Computed values

DFT-r2SCAN gives FeCo5 (P4/mmm) a site moments (Fe) of 2.90 μB.

r2SCAN+rVV10 gives Na2Cu(C5O5)2·6H2O (No. 2) a site moments (Cu) of 0.70 μB.

r2SCAN+U predicts that MgTiMo(PO4)3 (No. 161) has a site moments (Ti) of 0.04 μB and a site moments (Mo) of 1.65 μB.

DFT-r2SCAN gives LaNbNi10 (No. 47) a site moments (La) of -0.06 μB and a site moments (Nb) of -0.13 μB.